Calculated properties

We ran PET-OMat-S (machine-learned potential) on TaVMoC2 (R3m) and found that its unit-cell volume (hexagonal axes) is 173.3 Å³ and its number of formula units Z is 3. When GeS2 (P3221) is calculated with MACE-MPA-0 (machine-learned potential), the unit-cell volume is 217.6 Å³ and the number of atoms in the cell is 9. When Eu2ErTaO6 (Fm-3m) is calculated with PBE+U, the unit-cell volume is 586.0 Å³ and the number of formula units Z is 4. We ran DFT-LDA on cubic Laves phase Ni2Y and found that its unit-cell volume (Z = 8) is 341.5 Å³ and its volume per atom is 14.23 Å³. We ran DFT (PBEsol) on HBO2 (P21) and found that its unit-cell volume is 110.7 Å³ and its number of atoms in the cell is 16. When BaIrIn5 (P4/mmm) is calculated with r2SCAN meta-GGA, the unit-cell volume (Z = 1) is 181.4 Å³. We ran r2SCAN meta-GGA on Ag2Mg2F7 (Fd-3m) and found that its unit-cell volume is 1082 Å³, its number of formula units Z is 8 and its volume per atom is 12.29 Å³. When CdZnS2 (P-4m2) is calculated with MACE-MPA-0 (machine-learned potential), the unit-cell volume (4 atoms) is 92.16 Å³. When TaMn2Cr3 (Amm2) is calculated with DFT (PBEsol), the unit-cell volume is 143.9 Å³, the number of atoms in the cell is 12 and the volume per atom is 11.99 Å³. When In4NP3 (P3m1) is calculated with DFT (PBEsol), the unit-cell volume is 182.1 Å³, the number of atoms in the cell is 8 and the volume per atom is 22.77 Å³. When Au4SiSe4 (I-42m) is calculated with r2SCAN+rVV10, the unit-cell volume (Z = 2) is 427.1 Å³. When Hf2ZrAl (P4/mmm) is calculated with MACE-MPA-0 (machine-learned potential), the unit-cell volume is 82.25 Å³ and the number of atoms in the cell is 4.